DFT results

Crystal, Space group, Theory, Remark, Result
Ba2 Pb1 Si1 Zn2, "P-6m2, No. 187", LDA, -, unit cell volume (6 atoms) 168.3 Å³; volume per atom 28.05 Å³
NOBrF6, P1, r²SCAN+D4, -, unit cell volume (Z = 1) 133.3 Å³
CaCl2-type CaBr2, Pnnm, r²SCAN, -, unit cell volume 198.0 Å³; number of formula units Z 2; volume per atom 33.00 Å³
Ca2FeO3, Immm, HSE06, not the ground state, unit cell volume (Z = 2) 149.6 Å³
Cs3TeO4F, I4/mcm, r²SCAN, -, unit cell volume 857.1 Å³; number of atoms in the cell 36; volume per atom 23.81 Å³
Al1 Hg1 Se1 Te3 Tl1, "P1, No. 1", PBEsol, -, unit cell volume (7 atoms) 221.0 Å³
F2 Gd2 N1, "P-3m1, No. 164", r²SCAN, -, unit cell volume 73.40 Å³; number of atoms in the cell 5; volume per atom 14.68 Å³
Mn2 O6 Ti1, "P42/mnm, No. 136", r²SCAN+U, -, unit cell volume 173.9 Å³; number of formula units Z 2
Ba4 H3 N3 Sr2, "C2/m, No. 12", PBEsol, -, unit cell volume 500.0 Å³; number of atoms in the cell 24
Al3 As3 Ga4 Sb4, "R3m, No. 160", r²SCAN, -, unit cell volume (hexagonal axes) 1111 Å³; number of formula units Z 3
Cd2 Hg3 Se8 Zn3, "P3m1, No. 156", r²SCAN+rVV10, -, unit cell volume 420.4 Å³; number of atoms in the cell 16
KCuF4, P21/c, r²SCAN, -, unit cell volume (Z = 2) 162.7 Å³; volume per atom 13.56 Å³
Hf6 N8 Nb1 Zr1, "C2, No. 5", PBEsol, -, unit cell volume (32 atoms) 361.2 Å³
Ca1 F4 Mg1, "P4/mmm, No. 123", vdW-DF-cx, -, unit cell volume 72.09 Å³; number of atoms in the cell 6
C1 N3 Ti4, "R-3m, No. 166", r²SCAN, -, "unit cell volume (hexagonal axes, Z = 3) 231.4 Å³"
Ag2 Al2 Mg1, "C2/m, No. 12", LDA, -, unit cell volume (Z = 2) 165.9 Å³
D019 WIr3, -, r²SCAN, -, unit cell volume 115.4 Å³; number of atoms in the cell 8; volume per atom 14.43 Å³
B2 N1 Sb1, "P-4m2, No. 115", r²SCAN, -, unit cell volume (Z = 1) 48.09 Å³; volume per atom 12.02 Å³
TlVBr6, F-43m, LDA+U, -, unit cell volume (32 atoms) 926.1 Å³
Al1 Co2 Ga1 Pd2 Re2, "P-4m2, No. 115", PBEsol, -, unit cell volume (8 atoms) 105.7 Å³; volume per atom 13.21 Å³
B2 Nb1 Ta1, "P4/mmm, No. 123", PET-MAD-S 1.6 (machine-learned potential), -, unit cell volume (4 atoms) 49.16 Å³; volume per atom 12.29 Å³
Ag2 Cu1 Pd5, "I4/mmm, No. 139", BEEF-vdW, -, unit cell volume 256.2 Å³; number of atoms in the cell 16
Ag1 In1 Se4 Si1, "I-4, No. 82", r²SCAN+rVV10, -, unit cell volume 375.8 Å³; number of formula units Z 2
F5 Pd1 Rb2, "P4/mmm, No. 123", HSE06, -, unit cell volume (8 atoms) 161.2 Å³; volume per atom 20.16 Å³